Computed values

Q: What does DFT (PBE) give for NiFe2 (space group Fm-3m)?
A: The unit cell volume (12 atoms) is 166.3 Å³.

Q: What does r2SCAN meta-GGA give for HfNb3O8 (space group #166)?
A: The volume of the unit cell (hexagonal axes) is 373.0 Å³, the number of formula units Z is 3 and the volume per atom is 10.36 Å³.

Q: What does MEAM (force field) give for Mn3CoNi2 (space group P4/mmm)?
A: The cell volume V (Z = 1) is 69.37 Å³.

Task: estimate the rSCAN result for Cs2AuAs (space group #63).
Answer: volume of the conventional unit cell 594.1 Å³, number of formula units Z 4 and volume per atom 37.13 Å³

Q: What does vdW-DF2 give for Mg3CdZn2Se6 (space group #1)?
A: The cell volume (12 atoms) is 332.9 Å³.

Q: What does r2SCAN meta-GGA give for Sn (space group P63/mmc)?
A: The unit cell volume (8 atoms) is 282.7 Å³.

Q: What does PET-OMAD-S (machine-learned potential) give for La2Mn2I (space group P-6m2)?
A: The volume of the conventional unit cell is 120.9 Å³ and the number of atoms in the cell is 5.

Task: estimate the r2SCAN meta-GGA result for Ni16Si31B (space group #217).
Answer: unit cell volume 1230 Å³ and number of atoms in the cell 96

Task: estimate the optB88-vdW result for WMoTe4 (space group #12).
Answer: unit cell volume 652.4 Å³, number of atoms in the cell 24 and volume per atom 27.18 Å³

Q: What does PET-MAD-S 1.6 (machine-learned potential) give for TaW3C2N2 (space group #8)?
A: The unit cell volume (Z = 2) is 168.1 Å³.

Task: estimate the r2SCAN meta-GGA result for Ba8SrAu5 (space group #12).
Answer: cell volume 1319 Å³, number of formula units Z 2 and volume per atom 47.11 Å³

Q: What does r²SCANh give for InGa2P2As (space group Imm2)?
A: The cell volume is 272.1 Å³ and the number of formula units Z is 2.

Task: estimate the r2SCAN meta-GGA result for calcium dialuminate (CaAl4O7) (space group #62).
Answer: conventional cell volume (Z = 4) 672.0 Å³ and volume per atom 14.00 Å³

Q: What does r2SCAN meta-GGA give for RbAgZnSe2 (space group #67)?
A: The cell volume (20 atoms) is 560.1 Å³ and the volume per atom is 28.01 Å³.

Q: What does HSE06 hybrid DFT give for Sc5In3N8 (space group R-3m)?
A: The unit cell volume (hexagonal axes) is 563.7 Å³ and the number of atoms in the cell is 48.

Task: estimate the r2SCAN meta-GGA result for Al2FeCu2 (space group #139).
Answer: unit-cell volume 119.3 Å³ and number of atoms in the cell 10

Q: What does r2SCAN meta-GGA give for Lu2Fe3Ru (space group P63/mmc)?
A: The unit cell volume is 193.9 Å³, the number of formula units Z is 2 and the volume per atom is 16.16 Å³.

Task: estimate the r2SCAN meta-GGA result for LiIrNiGa (space group #216).
Answer: cell volume V (16 atoms) 194.2 Å³

Q: What does DFT (PBEsol) give for Ti3TaC2N2 (space group #166)?
A: The unit cell volume (hexagonal axes) is 237.2 Å³ and the number of formula units Z is 3.

Q: What does rev-vdW-DF2 give for rhombohedral boron nitride?
A: The unit cell volume (hexagonal axes) is 53.02 Å³ and the number of atoms in the cell is 6.

Q: What does DFT-LDA give for KNi2Ir3S8 (space group #12)?
A: The cell volume is 473.5 Å³ and the number of atoms in the cell is 28.

Task: estimate the r2SCAN meta-GGA result for Ni2Sn5 (space group #15).
Answer: conventional cell volume (Z = 4) 578.5 Å³

Task: estimate the r2SCAN meta-GGA result for α-Sr2VO4 (space group #139).
Answer: volume of the unit cell 182.8 Å³, number of formula units Z 2 and volume per atom 13.06 Å³

Task: estimate the DFT-LDA result for Nb3TiC2Ge2 (space group P3m1).
Answer: cell volume (8 atoms) 107.7 Å³